Simulation summary

formula	space group	theory	result
Na3AmSb2	P-3m1	r2SCAN+rVV10	states at Fermi level with spin-orbit coupling 0.51 per eV per atom
Ba₂Pd₆ZnB	#166	r²SCAN	nearest neighbours (Pd–B) 2.12 Å; nearest neighbours (Pd–Zn) 2.64 Å; nearest neighbours (Ba–Pd) 3.14 Å
La₆CuIn₅	#65	r²SCAN	unscreened plasma energy of free electrons 2.38 eV; least unscreened plasma energy over polarisations 2.29 eV; lowest plasmon 11.46 eV; plasmonic quality −ε1/ε2 at 633 nm 0.06; sunlight absorbed by an opaque piece 41 %; daylight through a 10 nm film 22 %
CsLiSnBr₆	#149	r2SCAN+rVV10	electron density of states mass 1.1 m_e; effective density of conduction states at 300 K 2.7e+19 per cm³; distance to the next conduction band 3.27 eV; hole mass 4.2 m_e; hole density of states mass 16 m_e; effective density of valence states at 300 K 1.6e+21 per cm³